| formula | symmetry | system | theory | remark | result | experiment |
|---|---|---|---|---|---|---|
| zinc-blende InSb | F-43m | Mg on In's site | HSE06 | - | transition level above valence band (0/-1) 0.02 eV; transition level below conduction band (0/-1) 0.35 eV | InSb (F-43m): defect level above the valence band 0.0099 eV (for Mg, acceptor) |
| CdCN2 | R-3m | Ag-for-Cd substitution | r2SCAN with HSE06 band edges | further charges may be stable | transition level above valence band (0/-1) 1.34 eV; transition level below conduction band (0/-1) 2.29 eV | - |
| Ta2Pt3Se8 | Pbam | vanadium-for-Ta substitution | r2SCAN with HSE06 band edges | - | transition level above valence band (0/-1) 1.01 eV; transition level below conduction band (0/-1) 0.16 eV | - |
| wurtzite AlN | P63mc | complex of a Mg-for-Al substitution and a Si-for-Al substitution | PBE0 | - | transition level above valence band (+1/0) 0.59 eV | - |
| Al6C3N2 | R-3m | B-for-C substitution, 3a (0, 0, 0) | r2SCAN with HSE06 band edges | Its formation energy is below zero at every Fermi level, so either the crystal takes up this defect in bulk, or a competing phase that would limit it isn't listed | transition level above valence band (0/-1) 0.16 eV; transition level below conduction band (0/-1) 0.25 eV | - |
| Al4GeO8 | C2/m | O-site vacancy, Wyckoff position 4i (0.36, 0, 0.54) | HSE06 | further charges may be stable | transition level above valence band (+2/0) 3.86 eV; transition level below conduction band (+2/0) 2.09 eV | - |
| P4ON6 | Pnnm | N-site vacancy, Wyckoff position 8h (0.18, 0.88, 0.3) | HSE06 | further charges may be stable | transition level above valence band (+1/0) 2.15 eV; transition level below conduction band (+1/0) 3.87 eV; transition level above valence band (0/-1) 2.64 eV; transition level below conduction band (0/-1) 3.38 eV; transition level above valence band (-1/-3) 5.42 eV; transition level below conduction band (-1/-3) 0.60 eV | - |
| 2H-SnS2 | P-3m1 | O-for-S substitution | r2SCAN+rVV10 with HSE06 band edges | further charges may be stable | transition level above valence band (+2/0) 0.06 eV; transition level below conduction band (+2/0) 2.26 eV | - |
| Gd2S3-type Y2O3 | - | Mg-for-Y substitution, 4c position, (x, y, z) = (0.18, 0.25, 0.2) | r2SCAN with HSE06 band edges | - | transition level above valence band (0/-1) 0.79 eV; transition level below conduction band (0/-1) 3.49 eV | - |
| InAsSe3 | C2/m | F-for-Se substitution, Wyckoff position 4i (0.32, 0, 0.41) | r2SCAN+rVV10 with HSE06 band edges | - | transition level above valence band (+1/0) 0.83 eV; transition level below conduction band (+1/0) 0.05 eV | - |
| dolomite CaMg(CO3)2 | - | Pm-for-Ca substitution | r2SCAN with HSE06 band edges | 4f levels left out | transition level above valence band (-2/-3) 6.92 eV; transition level below conduction band (-2/-3) 0.29 eV | - |
| ordered Cd0.25Zn0.75Te | P-43m | N-for-Te substitution | r2SCAN+rVV10 with HSE06 band edges | - | transition level above valence band (0/-1) 0.08 eV; transition level below conduction band (0/-1) 1.96 eV | - |
| baddeleyite-type HfO2 | - | complex of a Ba-for-Hf substitution and a Nb-for-Hf substitution | r2SCAN | the host may rearrange around Ba_Hf–Nb_Hf(+2); a lower state of Ba_Hf–Nb_Hf(+2) may be missing; the host may rearrange around Ba_Hf–Nb_Hf(+1) | transition level above valence band (+2/+1) -0.09 eV | - |
| In2Se3 | Cc | In-on-Se antisite, 4a (0.12, 0.42, 0.35) | HSE06 | further charges may be stable | transition level above valence band (+3/+2) 0.12 eV; transition level below conduction band (+3/+2) 1.36 eV; transition level above valence band (+2/+1) 0.19 eV; transition level below conduction band (+2/+1) 1.30 eV | - |
| ZrGeTe4 | Cmc21 | Br-for-Te substitution, 4a (0, 0.22, 0.42) | r2SCAN+rVV10 with HSE06 band edges | - | transition level above valence band (+1/0) 0.72 eV; transition level below conduction band (+1/0) 0.02 eV | - |
| BaPr2Sc2O7 | P42/mnm | N on O's site, site 8j at 0.31 0.31 0.29 | r2SCAN with HSE06 band edges | further charges may be stable; 4f levels left out | transition level above valence band (+3/+2) 1.06 eV; transition level below conduction band (+3/+2) 4.12 eV; transition level above valence band (+2/+1) 1.41 eV; transition level below conduction band (+2/+1) 3.77 eV; transition level above valence band (+1/0) 1.48 eV; transition level below conduction band (+1/0) 3.70 eV | - |
| SrSc2S4 | Pnma | Sc self-interstitial | DD-RSH-CAM | further charges may be stable | transition level above valence band (+3/+2) 1.79 eV; transition level below conduction band (+3/+2) 0.97 eV; transition level above valence band (+2/+1) 2.53 eV; transition level below conduction band (+2/+1) 0.23 eV | - |
| ThOSe | P4/nmm | N-for-Se substitution | HSE06 | - | transition level above valence band (+1/0) 0.38 eV; transition level below conduction band (+1/0) 1.23 eV; transition level above valence band (0/-1) 0.55 eV; transition level below conduction band (0/-1) 1.06 eV | - |
| wurtzite-stannite Cu2CdSiSe4 | - | Al-for-Si substitution | r2SCAN with HSE06 band edges | - | transition level above valence band (0/-1) 0.07 eV; transition level below conduction band (0/-1) 1.50 eV | - |
| WMoSe4 | P-6m2 | Re on W's site | r2SCAN+rVV10 with HSE06 band edges | - | transition level above valence band (+1/0) 1.06 eV; transition level below conduction band (+1/0) 0.35 eV | - |
| Li3TlTiS4 | P-43m | F on S's site | r2SCAN+rVV10 with HSE06 band edges | - | transition level above valence band (+1/0) 2.66 eV; transition level below conduction band (+1/0) 0.94 eV; transition level above valence band (0/-1) 3.48 eV; transition level below conduction band (0/-1) 0.12 eV | - |
| BaPdTeO6 | P312 | O vacancy | HSE06 | - | transition level above valence band (-1/-2) 3.11 eV; transition level below conduction band (-1/-2) 0.21 eV | - |
| AgTaO3 | R-3c | vanadium-for-Ta substitution | DD-RSH-CAM | further charges may be stable | transition level above valence band (-2/-3) 3.94 eV | - |
| zircon (ZrSiO4) | - | Si-site vacancy | r2SCAN with HSE06 band edges | - | transition level above valence band (+2/+1) 1.13 eV; transition level below conduction band (+2/+1) 5.31 eV; transition level above valence band (+1/0) 1.85 eV; transition level below conduction band (+1/0) 4.60 eV; transition level above valence band (0/-1) 2.44 eV; transition level below conduction band (0/-1) 4.00 eV | - |